First-principles data

r2SCAN+rVV10 predicts that HgCd3S4 [#31] has a spontaneous polarisation of 52.9 μC/cm², a switching barrier upper bound of 78.5 meV/atom, a polar well depth upper bound of 78.5 meV/atom, an ideal switching field upper bound of 19.8 MV/cm and a non-polar reference's energy above the crystal of 78.5 meV/atom.